Simulation summary

## a-Al-Sc-O-N (cation ratio Al:Sc = 85:15, N/(N+O) = 0.13)
r2SCAN+rVV10 results
remark: a learned potential made the glass; this method failed its lab check; its conductivities tend to be low
Allen–Feldman (AF) thermal conductivity at T = 300 K: 1.43 W/m·K
thermal diffusivity at 300 K: 0.585 mm²/s